First-principles data

Task: estimate the DFT-r2SCAN result for orthorhombic Ti$_{2}$MnRh$_{3}$ (Cmmm, #65).
Answer: ε′(633 nm) 7.6 and absorptive part ε$_{2}$ of the complex permittivity for 633 nm light 24

Task: estimate the DFT-r2SCAN result for cubic CrS$_{2}$ (Fd-3m, #227).
Answer: ε′(633 nm) 4.9 and absorptive part ε$_{2}$ of the complex permittivity for 633 nm light 4.6

Q: What does DFT-r2SCAN give for tetragonal CaPt$_{3}$As (I4mm, #107)?
A: The ε′(633 nm) is -1.2 and the absorptive part ε$_{2}$ of the complex permittivity for 633 nm light is 19.

Q: What does DFT-r2SCAN give for hexagonal Ca$_{3}$Pd$_{2}$Ag$_{3}$ (P-62m, #189)?
A: The ε′(633 nm) is -3.9 and the absorptive part ε$_{2}$ of the complex permittivity for 633 nm light is 11.

Q: What does DFT-r2SCAN give for Mg2Zn2In (P4/mbm)?
A: The ε′(633 nm) is -29 and the absorptive part ε$_{2}$ of the complex permittivity for 633 nm light is 17.

Task: estimate the DFT-r2SCAN result for Au (R-3m).
Answer: ε′(633 nm) -9.3 and absorptive part ε$_{2}$ of the complex permittivity for 633 nm light 3.3

Q: What does r2SCAN+rVV10 give for rhombohedral Sb$_{4}$Te$_{3}$ (R-3m, #166)?
A: The ε′(633 nm) is -7.1 and the absorptive part ε$_{2}$ of the complex permittivity for 633 nm light is 56.

Task: estimate the DFT-r2SCAN result for tetragonal NpCoBeP$_{2}$ (I-4m2, #119).
Answer: ε′(633 nm) 1.2 and absorptive part ε$_{2}$ of the complex permittivity for 633 nm light 18

Q: What does DFT-r2SCAN give for tetragonal YRh$_{2}$Al$_{9}$ (I4$_{1}$/amd, #141)?
A: The ε′(633 nm) is -1.5 and the absorptive part ε$_{2}$ of the complex permittivity for 633 nm light is 31.

Q: What does DFT-r2SCAN give for tetragonal ScRuSn (I4/mmm, #139)?
A: The ε′(633 nm) is 14 and the absorptive part ε$_{2}$ of the complex permittivity for 633 nm light is 21.

Q: What does DFT-r2SCAN give for hexagonal Hf$_{4}$BiAsP$_{2}$ (P-6m2, #187)?
A: The ε′(633 nm) is 3.9 and the absorptive part ε$_{2}$ of the complex permittivity for 633 nm light is 16.

Q: What does DFT-r2SCAN give for cubic Ba$_{2}$InSnO$_{6}$ (Fm-3m, #225)?
A: The ε′(633 nm) is 2.2 and the absorptive part ε$_{2}$ of the complex permittivity for 633 nm light is 0.24.

Q: What does DFT-r2SCAN give for V12GaAs3 (Pmmm)?
A: The ε′(633 nm) is 2.8 and the absorptive part ε$_{2}$ of the complex permittivity for 633 nm light is 36.

Task: estimate the DFT-r2SCAN result for tetragonal Pd$_{2}$Pt (I4/mmm, #139).
Answer: ε′(633 nm) -20 and absorptive part ε$_{2}$ of the complex permittivity for 633 nm light 19

Task: estimate the DFT-r2SCAN result for trigonal ordered Ba$_{0.5}$Ca$_{0.5}$AuGa (P-3m1, #164).
Answer: ε′(633 nm) -4.0 and absorptive part ε$_{2}$ of the complex permittivity for 633 nm light 18

Q: What does DFT-r2SCAN give for monoclinic Sc$_{4}$GaTeSe$_{2}$ (P2/m, #10)?
A: The ε′(633 nm) is 0.86 and the absorptive part ε$_{2}$ of the complex permittivity for 633 nm light is 11.

Task: estimate the DFT-r2SCAN result for trigonal Y$_{3}$AgIn$_{2}$ (P-3m1, #164).
Answer: ε′(633 nm) 0.12 and absorptive part ε$_{2}$ of the complex permittivity for 633 nm light 20

Q: What does DFT-r2SCAN give for tetragonal ZrTi$_{2}$AgC (P4/mmm, #123)?
A: The ε′(633 nm) is 8.2 and the absorptive part ε$_{2}$ of the complex permittivity for 633 nm light is 23.

Q: What does DFT-r2SCAN give for UMo13P9 (P-6m2)?
A: The absorptive part ε$_{2}$ of the complex permittivity for 633 nm light is 23.

Task: estimate the r2SCAN+U result for A-site-ordered perovskite LaCu$_{3}$Mn$_{4}$O$_{12}$.
Answer: ε′(633 nm) 5.7 and absorptive part ε$_{2}$ of the complex permittivity for 633 nm light 2.9

Q: What does DFT-r2SCAN give for tetragonal Ba$_{2}$Pt$_{4}$AuIn$_{3}$ (P-4m2, #115)?
A: The ε′(633 nm) is -5.0 and the absorptive part ε$_{2}$ of the complex permittivity for 633 nm light is 12.

Q: What does DFT-r2SCAN give for L10 PtZn (P4/mmm, #123)?
A: The ε′(633 nm) is -6.0 and the absorptive part ε$_{2}$ of the complex permittivity for 633 nm light is 13.

Q: What does DFT-r2SCAN give for trigonal ordered Sr$_{0.5}$Ca$_{0.5}$CdPb (P3m1, #156)?
A: The ε′(633 nm) is 14 and the absorptive part ε$_{2}$ of the complex permittivity for 633 nm light is 52.

Task: estimate the DFT-r2SCAN result for orthorhombic La$_{2}$RhAuCd$_{4}$ (Amm2, #38).
Answer: ε′(633 nm) 6.7 and absorptive part ε$_{2}$ of the complex permittivity for 633 nm light 21